Simulation summary

α-Sn [Fd-3m] | DFT (PBEsol) | unit cell volume (8 atoms) 277.5 Å³
tetragonal Hf2Co2In [P4/mbm] | DFT (PBEsol) | unit cell volume 161.3 Å³ | number of formula units Z 2
rhombohedral Li2TaVO6 [R3] | PET-OMat-S (machine-learned potential) | unit cell volume (hexagonal axes) 308.6 Å³ | number of formula units Z 3
trigonal Mo4SSe7 [P3m1] | PBE+D3(BJ) | unit cell volume 232.9 Å³ | number of formula units Z 1
rhombohedral Th2PdZn16 [R3m] | DFT (r2SCAN) | unit cell volume (hexagonal axes) 909.1 Å³ | number of atoms in the cell 57
cubic ZrRuNiZn [F-43m] | DFT (PBEsol) | unit cell volume (16 atoms) 230.1 Å³
rhombohedral CdGaSbSe [R3m] | DFT (PBEsol) | unit cell volume (hexagonal axes, Z = 3) 338.9 Å³ | volume per atom 28.24 Å³
rhombohedral LiMn3I8 [R-3m] | r2SCAN+rVV10 | unit cell volume (hexagonal axes) 1176 Å³ | number of atoms in the cell 36